DFT results

BaCaIr2Ge6 (Amm2) / DFT-PBEsol / unit cell volume (20 atoms): 399.9 Å³ / volume per atom: 19.99 Å³
Ag2 Hf1 Zn3 (P6/mmm) / DFT-r2SCAN / unit cell volume (6 atoms): 99.30 Å³
Al2 Ba2 Ga2 S5 Se3 (P1) / DFT-PBEsol / unit cell volume: 365.2 Å³ / number of formula units Z: 1 / volume per atom: 26.08 Å³
Rh1 S3 V1 (Pna2$_1$) / r2SCAN+rVV10 / unit cell volume: 323.0 Å³ / number of atoms in the cell: 20 / volume per atom: 16.15 Å³
Al1 Ge1 Na1 Sn4 (P1) / r2SCAN+rVV10 / unit cell volume (7 atoms): 206.4 Å³
C1 Si7 (P3m1) / DFT (LDA) / unit cell volume: 138.5 Å³ / number of formula units Z: 1
Zn4SnGeSi2N8 (P1) / DFT-PBE / unit cell volume (16 atoms): 186.2 Å³
CrB-type calcium monosilicide / PET-OMat-S (machine-learned potential) / unit cell volume (Z = 4): 190.3 Å³
ordered Cd$_{0.5}$Hg$_{0.5}$O (P4/mmm) / DFT-PBEsol / unit cell volume: 54.67 Å³ / number of atoms in the cell: 4
Li2 Sc1 Se4 Y1 (P2/m) / SevenNet-0 (machine-learned potential) / unit cell volume: 177.6 Å³ / number of atoms in the cell: 8
As1 In3 P2 (P3m1) / DFT-PBE / unit cell volume (6 atoms): 164.8 Å³
Fe4 Ga8 Y1 (I4/mmm) / DFT-r2SCAN / unit cell volume (Z = 2): 384.5 Å³ / volume per atom: 14.79 Å³
C1 Fe2 Si1 Y1 (Cmcm) / DFT-r2SCAN / unit cell volume: 271.4 Å³ / number of atoms in the cell: 20
Nb1 Sb1 Si1 (P4/nmm) / vdW-DF-cx / unit cell volume (6 atoms): 108.4 Å³
Mg2PtAg3 (P2/m) / MACE-MPA-0 (machine-learned potential) / unit cell volume: 105.5 Å³ / number of formula units Z: 1
GaNbO$_4$ (gallium niobate) (I4$_1$md) / r2SCAN+rVV10 / unit cell volume (Z = 4): 259.0 Å³
Br18 C1 Cs2 Y7 (R$\bar{3}$) / r2SCAN+rVV10 / unit cell volume (hexagonal axes, 84 atoms): 2636 Å³
NdCo2PbSn (P4/nmm) / DFT-PBE / unit cell volume (Z = 2): 207.8 Å³ / volume per atom: 20.78 Å³
Cu3 In1 (I4/mmm) / r2SCAN+rVV10 / unit cell volume: 109.0 Å³ / number of formula units Z: 2
antifluorite lithium selenide (Fm$\bar{3}$m) / vdW-DF-cx / unit cell volume (Z = 4): 216.2 Å³
Ag1 La2 Y1 (I$\bar{4}$m2) / mBEEF / unit cell volume (Z = 2): 237.4 Å³
MoAs (molybdenum monoarsenide) (P$\bar{6}$m2) / r2SCAN+rVV10 / unit cell volume (2 atoms): 32.02 Å³
ordered Ba$_{2.5}$Ca$_{0.5}$GaO (I4/mmm) / AM05 / unit cell volume (20 atoms): 588.0 Å³ / volume per atom: 29.40 Å³
Au1 Li1 S2 (C2/c) / DFT-PBE / unit cell volume (16 atoms): 324.9 Å³